{"formula": "monoclinic Sc3S4", "sg": "C2/m", "case": "biaxial ε∥ = -2.25%, (010) plane", "xc": "LDA", "DOS within ~0.2 eV of EF [states/eV per atom]": 0.294}
{"formula": "trigonal BaFeSbO6", "sg": "P312", "case": "ferromagnetic (0001) planes stacked antiferromagnetically", "xc": "OFR2", "net magnetization [μB/atom]": 0.00}